DFT results

At the DFT-PBE level, CaSn2F6 (P4_2/m, tetragonal) shows a cell volume (18 atoms) of 508.1 Å³.
At the DFT (LDA) level, Y2Mg2Ni (I4/mmm, tetragonal) shows a cell volume of 218.9 Å³ and a number of formula units Z of 2.
According to DFT-PBEsol, NbIr3Si4 (R3, rhombohedral) has a volume of the conventional unit cell (hexagonal axes, Z = 3) of 336.3 Å³.
At the MACE-MPA-0 (machine-learned potential) level, ZrNi2Si2 (I4/mmm, tetragonal) shows a cell volume V of 137.5 Å³ and a number of atoms in the cell of 10.
According to MS-PBEl, WZnAl2 (I-4m2) has a unit cell volume of 116.5 Å³ and a number of formula units Z of 2.
According to DFT (r2SCAN), MnNiAl2 (P4/mmm, tetragonal) has a cell volume V of 50.76 Å³ and a number of atoms in the cell of 4.
According to DFT-PBEsol, D019 MoCo3 (P6_3/mmc, hexagonal) has a cell volume V (Z = 2) of 88.62 Å³ and a volume per atom of 11.08 Å³.
According to DFT-PBEsol, GaAlN2 (Cm, monoclinic) has a volume of the unit cell of 261.9 Å³, a number of formula units Z of 6 and a volume per atom of 10.91 Å³.
According to DFT (r2SCAN), YIr2Si2 (I4/mmm) has a cell volume (10 atoms) of 163.9 Å³.
At the MS-PBEl level, cobalt mononitride (CoN) (P6_3mc, hexagonal) shows a volume of the unit cell of 37.84 Å³, a number of formula units Z of 2 and a volume per atom of 9.460 Å³.
At the DFT (r2SCAN) level, LiCoN (Pmn2_1, orthorhombic) shows a volume of the conventional unit cell (Z = 2) of 55.99 Å³.
According to DFT-PBE, AuSbS2 (C2/c, monoclinic) has a cell volume of 968.0 Å³ and a number of atoms in the cell of 32.
According to DFT-PBEsol, MgCu2GeTe4 (Fmm2, orthorhombic) has a conventional cell volume (Z = 4) of 892.7 Å³ and a volume per atom of 27.90 Å³.
At the r2SCAN+rVV10 level, NaBaN (P-1) shows a unit cell volume (Z = 2) of 199.0 Å³.
According to mBEEF, TaIrCo4 (F-43m, cubic) (remark: doubtful) has a unit cell volume (24 atoms) of 287.9 Å³ and a volume per atom of 12.00 Å³.
According to DFT-PBEsol, PdNi2Co2In (P3m1, trigonal) has a unit cell volume (6 atoms) of 76.15 Å³.